Formula; Symmetry; Functional; Remark; Result
Na2YScSeS3; Pm; r2SCAN; -; "volume of the unit cell 176.9 Å³; number of atoms in the cell 8; volume per atom 22.11 Å³"
Ca3Se4Sn; Pmmm; PBEsol; -; volume of the unit cell (8 atoms) 206.5 Å³
ordered GaP0.25As0.75; I-42m; GFN1-xTB (tight binding); -; cell volume V (16 atoms) 377.5 Å³
MgO; Fm-3m; PBE+D3(BJ); -; "cell volume (8 atoms) 74.84 Å³; volume per atom 9.354 Å³"
ZrV3B4; Pmm2; PBEsol; -; "cell volume V 79.78 Å³; number of formula units Z 1"
Ni2PdSn; Fm-3m; PBEsol; -; "volume of the conventional unit cell 217.0 Å³; number of atoms in the cell 16"
Tl2CdSnTe4; I-42m; r2SCAN; -; "unit cell volume 543.7 Å³; number of formula units Z 2"
Br4MnRb2; I4/mmm; PBEsol; not the ground state; volume of the conventional unit cell (14 atoms) 467.1 Å³
AlHf2N MAX phase; -; MACE-MPA-0 (machine-learned potential); -; volume of the unit cell (Z = 2) 125.2 Å³
BaO8Se2Tl2; R-3m; SevenNet-0 (machine-learned potential); -; cell volume (hexagonal axes, 39 atoms) 720.2 Å³
BiLiOS; P4/nmm; r2SCAN+D4; -; unit cell volume (Z = 2) 144.4 Å³
CTaV; P3m1; r2SCAN; -; "cell volume (3 atoms) 37.08 Å³; volume per atom 12.36 Å³"
rock-salt YS; Fm-3m; r2SCAN; -; "unit-cell volume 168.6 Å³; number of atoms in the cell 8"
AuCl; I41/amd; r2SCAN; -; "cell volume 413.9 Å³; number of formula units Z 8"
In3P2Sb; Cm; PBEsol; -; "cell volume V 676.9 Å³; number of formula units Z 4"
BiIrSe; P21/c; r2SCAN; -; "conventional cell volume 266.3 Å³; number of formula units Z 4"